compound; space group; method; result
trigonal SnGeSe4; P-3m1; PBE+D3(BJ); "conventional cell volume 142.5 Å³; number of atoms in the cell 6"
rhombohedral Ba2AuO2Cl; R-3m; r2SCAN+D3(BJ); "conventional cell volume (hexagonal axes) 461.4 Å³; number of formula units Z 3"
orthorhombic PtZnIn2; Cmcm; r²SCAN; conventional cell volume (Z = 4) 317.9 Å³
r-BS; R-3m; r2SCAN+D3(BJ); "conventional cell volume (hexagonal axes) 162.3 Å³; number of atoms in the cell 12"
monoclinic C6F4Br2; P21/c; rVV10; "conventional cell volume 376.3 Å³; number of atoms in the cell 24; volume per atom 15.68 Å³"
trigonal Co3Ni4Ge4; P3m1; PBEsol; "conventional cell volume 130.6 Å³; number of formula units Z 1; volume per atom 11.87 Å³"
monoclinic KCrSn3O8; Cm; PBE+U; "conventional cell volume 356.2 Å³; number of formula units Z 2"
rhombohedral NaBa3FeO6; R-3c; r2SCAN+U; "conventional cell volume (hexagonal axes) 1021 Å³; number of atoms in the cell 66"